First-principles data

| Crystal | Space group | Theory | Volume [Å³/atom] |
|---|---|---|---|
| LaPt₃Ga₅ | #62 | DFT (r2SCAN) | 17.8 |